r²SCAN predicts that ScRh3O6 (No. 65) has a density of 6.75 g/cm³. r2SCAN+rVV10 gives non-crystalline Ge31Ga11Se58 (remark: a learned potential made the glass) a density of 4.63 g/cm³. r2SCAN+rVV10 predicts that NiScSe (No. 11) has a density of 5.54 g/cm³, an energy above competing phases of 63 meV/atom, a cohesive energy of 5.17 eV/atom and a states at Fermi level of 0.48 per eV per atom. r²SCAN predicts that TlInTeO6 (No. 150) has a density of 7.78 g/cm³, an energy above competing phases of 24 meV/atom and a cohesive energy of 3.89 eV/atom. r²SCAN gives Zr3Nb2Sn2Ge (No. 46) a density of 7.93 g/cm³, an energy above competing phases of 71 meV/atom, a cohesive energy of 5.61 eV/atom and a states at Fermi level of 0.58 per eV per atom. r²SCAN gives AgCuCdSiSe4 (No. 7) a density of 5.44 g/cm³, an energy above competing phases of 6 meV/atom and a cohesive energy of 3.29 eV/atom. r2SCAN+rVV10 predicts that PtAlCrSe4 (No. 11) has a density of 6.10 g/cm³, an energy above competing phases of 166 meV/atom and a cohesive energy of 4.11 eV/atom. r2SCAN+U predicts that Ca3Cu4O7 (No. 65) has a density of 4.91 g/cm³ and an energy above competing phases of 25 meV/atom. r2SCAN+rVV10 gives ZnSnSiO5 (No. 1) a density of 5.44 g/cm³, an energy above competing phases of 54 meV/atom and a cohesive energy of 5.28 eV/atom. r2SCAN+D3(BJ) predicts that Nb4Te5S3 (No. 8) has a density of 6.246 g/cm³, a mean distance to the nearest neighbour of 2.600 Å, a lattice constant a of 12.25 Å, a lattice constant b of 7.102 Å, a lattice constant c of 6.769 Å and a β of the conventional cell of 93.05 °. r²SCAN predicts that CoTi2WN5 (No. 2) has a density of 7.15 g/cm³ and a cohesive energy of 6.05 eV/atom. r²SCAN predicts that Nb2MoRu (P4/mmm) has a density of 9.785 g/cm³, a mean distance to the nearest neighbour of 2.758 Å, a lattice constant a of 3.192 Å, a lattice constant c of 6.374 Å and a mean distance from the Ru site to its 14 nearest neighbours of 2.952 Å. r²SCAN gives CaPb2Cd5O8 (No. 139) a density of 8.28 g/cm³, an energy above competing phases of 138 meV/atom, a cohesive energy of 3.61 eV/atom and a states at Fermi level of 0.07 per eV per atom. r²SCAN gives TiNbRh6Pb4 (No. 65) a density of 12.46 g/cm³, a mean distance to the nearest neighbour of 2.761 Å, a lattice constant a of 6.971 Å, a lattice constant c of 3.129 Å and a mean distance from the Pb site to its 14 nearest neighbours of 3.082 Å. r²SCAN gives FeNiRhZn (No. 216) (remark: elastically unstable) a density of 9.38 g/cm³. a learned potential gives non-crystalline Sb15Te85 a density of 6.072 g/cm³, a number density of 28.857 atoms/nm³ and a mean coordination of 3.050. r²SCAN predicts that LaZrAu2Ga2 (No. 187) has a density of 10 g/cm³. r²SCAN gives La3Pt4 (No. 148) a density of 12.17 g/cm³, an energy above competing phases of -3 meV/atom, a cohesive energy of 6.16 eV/atom and a states at Fermi level of 0.46 per eV per atom. r2SCAN+rVV10 gives amorphous Al30Si30Y26P14 oxide (remark: a learned potential made the glass) a density of 3.33 g/cm³. r²SCAN predicts that FeCo14Ga (Cmmm) has a density of 8.84 g/cm³, a cohesive energy of 4.65 eV/atom and a states at Fermi level of 0.77 per eV per atom. r²SCAN gives Mg2Hg2SeTe3 (P3m1) a density of 5.707 g/cm³, a mean distance to the nearest neighbour of 2.756 Å, a lattice constant a of 4.544 Å, a lattice constant c of 14.83 Å and a mean distance from the Mg site to its 4 nearest neighbours of 2.790 Å. r2SCAN+rVV10 predicts that Cm4CN (No. 91) has a density of 12.41 g/cm³, an energy above competing phases of 35 meV/atom, a cohesive energy of 5.48 eV/atom and a states at Fermi level of 0.32 per eV per atom. r²SCAN gives In3AlN2P2 (No. 8) a density of 5.121 g/cm³, a mean distance to the nearest neighbour of 2.191 Å, a lattice constant a of 13.98 Å, a lattice constant b of 3.675 Å, a lattice constant c of 6.534 Å and a β of the conventional cell of 117.0 °. r²SCAN gives Tm4Ga3Si (Pmm2) a density of 8.60 g/cm³, an energy above competing phases of 2 meV/atom and a states at Fermi level of 0.53 per eV per atom.